Compound & Space group & Functional & Result \\
\hline
scandium hafnium tin carbide (Sc2Hf2Sn2C) & I4/mmm, #139 & r2SCAN meta-GGA & mean Sc Bader volume 12.9 Å³; mean Hf Bader volume 15.3 Å³; mean Sn Bader volume 38.4 Å³; mean C Bader volume 14.4 Å³ \\
Gd2SiO5 & C2/c & r2SCAN meta-GGA & mean Gd Bader volume 14.8 Å³; mean Si Bader volume 2.8 Å³; mean O Bader volume 15.7 Å³ \\
Ca5Ge2N6 & C2/c, #15 & r2SCAN meta-GGA & mean Ca Bader volume 13.1 Å³; mean Ge Bader volume 9.4 Å³; mean N Bader volume 18.5 Å³ \\
intermetallic MgHfZr2 & P4/mmm, #123 & r2SCAN meta-GGA & mean Hf Bader volume 22.0 Å³; mean Zr Bader volume 29.1 Å³ \\
rubidium tellurate (Rb2TeO4) & C2/m, #12 & r2SCAN meta-GGA & mean Rb Bader volume 26.4 Å³; mean Te Bader volume 13.6 Å³; mean O Bader volume 19.8 Å³ \\
intermetallic Mg5GaAl2 & Cmcm, #63 & r2SCAN meta-GGA & mean Mg Bader volume 9.9 Å³; mean Ga Bader volume 30.4 Å³; mean Al Bader volume 39.7 Å³ \\
barium silver oxide (Ba2AgO) & P21/c, #14 & r2SCAN+rVV10 & mean Ba Bader volume 29.6 Å³; mean Ag Bader volume 42.3 Å³; mean O Bader volume 17.8 Å³ \\
intermetallic Mg2Zn7 & R-3m, #166 & r2SCAN meta-GGA & mean Mg Bader volume 7.0 Å³; mean Zn Bader volume 18.5 Å³ \\
gamma-palladium(II) chloride & - & r2SCAN+rVV10 & mean Pd Bader volume 17.7 Å³; mean Cl Bader volume 23.6 Å³ \\
Na3PO3Se & R3c & r2SCAN meta-GGA & mean Na Bader volume 9.0 Å³; mean P Bader volume 5.1 Å³; mean O Bader volume 18.0 Å³; mean Se Bader volume 38.7 Å³ \\
yttrium silver fluoride (Y2Ag5F12) & C2/m, #12 & r2SCAN meta-GGA & mean Ag Bader volume 18.3 Å³; mean Y Bader volume 12.7 Å³; mean F Bader volume 15.2 Å³ \\
lanthanum hafnium selenide (LaHfSe3) & C2/m, #12 & r2SCAN+rVV10 & mean La Bader volume 21.5 Å³; mean Hf Bader volume 14.1 Å³; mean Se Bader volume 30.9 Å³ \\
intermetallic NbV3Pd12 & P4/mmm, #123 & r2SCAN meta-GGA & mean Nb Bader volume 12.5 Å³; mean V Bader volume 10.4 Å³; mean Pd Bader volume 16.2 Å³ \\
PtSiS & Pbca, #61 & r2SCAN meta-GGA & mean Pt Bader volume 22.3 Å³; mean Si Bader volume 8.4 Å³; mean S Bader volume 19.2 Å³ \\
intermetallic ScRh4ZnAl2 & P4/mmm, #123 & r2SCAN meta-GGA & mean Sc Bader volume 9.0 Å³; mean Rh Bader volume 19.9 Å³; mean Zn Bader volume 10.6 Å³; mean Al Bader volume 6.2 Å³ \\
intermetallic Mg14NbGa & Amm2, #38 & r2SCAN meta-GGA & mean Mg Bader volume 16.3 Å³; mean Nb Bader volume 64.5 Å³; mean Ga Bader volume 37.4 Å³ \\